{"formula": "CuF₆Rh", "sg": "R3̄", "xc": "GW (G₀W₀@HSE06)", "absolute energy difference between the majority- and minority-spin VBMs [eV]": 0.27, "Z(VBM)": 0.61, "Z_CBM": 0.55}